First-principles data

## AuRbBr<sub>4</sub> [P2<sub>1</sub>/c, No. 14]
DFT (r2SCAN) results
cell volume V: 416.2 Å³
number of formula units Z: 2

## GaWNb<sub>14</sub> [P4/mmm, No. 123]
DFT (r2SCAN) results
unit cell volume: 283.4 Å³
number of formula units Z: 1

## PtK<sub>2</sub>Cl<sub>4</sub> [P4/mmm, No. 123]
r2SCAN+rVV10 results
volume of the conventional unit cell (7 atoms): 195.8 Å³

## BCl<sub>3</sub> [P6<sub>3</sub>/m, No. 176]
r2SCAN+rVV10 results
volume of the conventional unit cell (Z = 2): 198.4 Å³
volume per atom: 24.80 Å³